With HSE06 hybrid DFT, we obtain for substitutional Sn on the Sb site in monoclinic IrSb2 (P2_1/c, no. 14) (site 4e at 0.35 0.13 0.62) a (-1/0) acceptor level above the valence band of 0.00 eV and a (-1/0) acceptor level below the conduction band of 0.76 eV.
With r2SCAN meta-GGA, we obtain for Sr2Fe(CN)2 (Ibam) an effective hole mass parallel to a of 0.52 mₑ, a hole effective mass along [001] of 1.7 mₑ and a b-axis hole effective mass of 1.8 mₑ.
With r2SCAN meta-GGA, we obtain for tetragonal CrPt12Cu3 (P4/mmm, no. 123) a N_3d(EF) of Cr in states/(eV·Cr atom) of 1.29, a N_5d(EF) of Pt in states/(eV·Pt atom) of 0.90 and a N_3d(EF) of Cu in states/(eV·Cu atom) of 0.26.
Calculations on rhombohedral MnGeF6 (R-3, no. 148) with r²SCAN+U yield a size of the Ge NMR quadrupolar coupling CQ of 1.62 MHz, a maximum germanium nuclear quadrupole resonance (NQR) frequency of 0.271 MHz, a Vzz(F) of 15.3 ×10²¹ V/m² and an asymmetry parameter of the electric field gradient at F of 0.15.
With r²SCAN with HSE06 band edges, we obtain for substitutional N on the O site in olivine-type calcium orthogermanate (site 4c at 0.41 0.25 0.26) a (+2/+3) triple donor level below the conduction band of 4.74 eV, a (0/+2) transition level above the valence band of 1.31 eV, a (0/+2) transition level below the conduction band of 4.15 eV, a (-1/0) acceptor level above the valence band of 2.81 eV and a (-1/0) acceptor level below the conduction band of 2.65 eV.
With r2SCAN meta-GGA, we obtain for tetragonal Mg3WRh4 (I4/mmm, no. 139) a B0 of 163 GPa.
With r2SCAN meta-GGA, we obtain for hexagonal SrMgIn (P-62m, no. 189) a shear elastic modulus of 15.2 GPa, a modulus of elasticity of 39.6 GPa, a Poisson's ratio of 0.30, a crystal density of 4.09 g cm⁻³, a bulk modulus B of 33.4 GPa and a universal elastic anisotropy (AU) of 4.6.
With r²SCAN with HSE06 band edges, we obtain for interstitial Se in Mg2SiSe4 (Pnma) (in the growth that favours it most) a defect formation energy at the valence band maximum (q = -2) of 6.59 eV.
With r2SCAN meta-GGA, we obtain for orthorhombic TiGeSi (010) (Cmcm, no. 63) a surface energy per unit area of 1.2 J/m2.
Calculations on trigonal PrCrTeO6 (P-31c, no. 163) (at 600 K) with r²SCAN+U yield an a-axis lattice thermal conductivity of 4.2 W/m·K, a κL,b of 4.2 W/m·K and a c-axis lattice thermal conductivity of 3.4 W/m·K.
Calculations on a vacancy on the Ge sublattice in tetragonal Sr3GeO5 (P4/ncc, no. 130) with HSE06 hybrid DFT (remark: further charges may be stable) yield a (0/+2) transition level above the valence band of 0.65 eV, a (0/+2) transition level below the conduction band of 3.97 eV, a (-2/0) transition level above the valence band of 2.06 eV, a (-2/0) transition level below the conduction band of 2.57 eV, a (-4/-2) transition level above the valence band of 2.64 eV and a (-4/-2) transition level below the conduction band of 1.98 eV.
With r²SCAN+U+rVV10, we obtain for orthorhombic MoN2F5 (Immm, no. 71) a maximum integrated spin magnetization within an atomic sphere of 0.50 Bohr magnetons.
Calculations on tetragonal HfZrCuIn (P4mm, no. 99) with r2SCAN meta-GGA yield a B0 of 115 GPa.
With HSE06+BSE, we obtain for rhombohedral NaCdF3 (R3c, no. 161) a binding energy of the first direct exciton of 1.222 eV, a R at 589 nm of 4.795 % and a n(589 nm) of 1.561.
Calculations on orthorhombic Ca5YGe3 (Imm2, no. 44) (compare: mixture) with LDA against the same mixture relaxed again yield an energy above the competing phase assemblage in the local-density approximation of 75 meV per atom.
Calculations on orthorhombic CuSO4 (copper sulfate) (Pnma, no. 62) with r2SCAN meta-GGA yield a formation energy per atom of -1.2 eV atom⁻¹. Measurements on it find a formation enthalpy of -184 kcal/mol (298 K, anhydrous crystalline).
Calculations on monoclinic Fe2P2O7 (ferrous pyrophosphate) (P2_1/c, no. 14) with r²SCAN+U yield a mh at 3° to [001] of 25 mₑ and a hole effective mass mh* at 3° from the (100) normal of 32 mₑ.
Calculations on hexagonal Tb5CuBi3 (P-62m, no. 189) with r²SCAN+rVV10 (remark: 4f levels left out) yield a DOS at the Fermi level (SOC included) of 0.78 per eV per atom.
With r²SCAN+rVV10, we obtain for monoclinic CrPSe4 (C2/m, no. 12) (at 600 K) an a-axis lattice thermal conductivity of 3.7 W/m·K, a κL,b of 2.4 W/m·K and a c-axis lattice thermal conductivity of 0.61 W/m·K.
Calculations on orthorhombic Ba3CaGe2 (Ibam, no. 72) with HSE06+SOC yield an intrinsic a-axis conductivity normalised by the relaxation time τ at 300 K of 0.0022 ×10¹⁸ per Ω m s, an intrinsic a-axis conductivity normalised by the relaxation time τ at 600 K of 0.17 ×10¹⁸ per Ω m s, an intrinsic a-axis conductivity normalised by the relaxation time τ at 900 K of 0.92 ×10¹⁸ per Ω m s, a σb/τ (undoped, 300 K) of 0.00050 ×10¹⁸ per Ω m s, a σb/τ (undoped, 600 K) of 0.037 ×10¹⁸ per Ω m s and a σb/τ (undoped, 900 K) of 0.21 ×10¹⁸ per Ω m s.
Calculations on the a-Ta0.6Sm0.4O2.1/GaN interface with r²SCAN with hybrid band edges (remark: a learned potential made the glass; 4f levels left out) yield a valence band discontinuity (barrier for holes) of 1.086 eV.
Calculations on tetragonal VFeRh4Zn2 (P4/mmm, no. 123) with r2SCAN meta-GGA yield a ρλ figure of merit along the worst transport axis of 48.0 ×10⁻¹⁶ Ω m² and a transport spin polarization of 76 %.
Calculations on trigonal AcH2At (P-3m1, no. 164) with HSE06 hybrid DFT yield a calculated band gap of 3.2 eV.
With r2SCAN meta-GGA, we obtain for hexagonal Hf5Ge3B (P6_3/mcm, no. 193) a number of 2p electrons per boron atom in filled states of 2.5 and a centroid of the occupied B 2p PDOS (EF = 0) of -2.55 eV.
With r2SCAN meta-GGA, we obtain for C-type aluminum metaphosphate (Cc, no. 9) a B0 of 70 GPa.
Calculations on orthorhombic Sr2MnTiO5 (Ima2, no. 46) with r²SCAN+U yield a shear elastic modulus of 60.3 GPa, a modulus of elasticity of 155 GPa, a Poisson's ratio of 0.29, a crystal density of 4.82 g cm⁻³, a bulk modulus B of 119 GPa and a universal elastic anisotropy (AU) of 0.20.
With GGA-PBEsol, we obtain for orthorhombic La2Ag3AuSi4 (C222, no. 21) (at 1.5 GPa) a lowest Γ-point phonon frequency excluding acoustic modes (imaginary reported as negative) of 76.81 cm⁻¹.
Calculations on RbKMnI4 (P21/m) with r²SCAN+U+rVV10 yield an average atomic basin volume of rubidium from Bader analysis of 30.7 Å³, an average atomic basin volume of potassium from Bader analysis of 23.3 Å³, an average atomic basin volume of manganese from Bader analysis of 16.1 Å³ and an average atomic basin volume of iodine from Bader analysis of 56.6 Å³.
Calculations on AlRh on amorphous HfO2 with r²SCAN with HSE06 band edges (remark: a learned potential made the glass; doubtful) yield an EF − Ev at the interface of 3.878 eV.
With r2SCAN meta-GGA, we obtain for beta-lithium iodate an averaged Li self-IFC of 72 N/m, an averaged I self-IFC of 650 N/m and an averaged O self-IFC of 229 N/m.
With r²SCAN+U, we obtain for monoclinic MnFe2(PO4)3 (C2/c, no. 15) an average atomic basin volume of manganese from Bader analysis of 9.2 Å³, an average atomic basin volume of iron from Bader analysis of 7.7 Å³, an average atomic basin volume of phosphorus from Bader analysis of 2.8 Å³ and an average atomic basin volume of oxygen from Bader analysis of 14.9 Å³.
Calculations on spinel zinc chromite with r²SCAN+U and HSE06 yield a static relative permittivity of 9.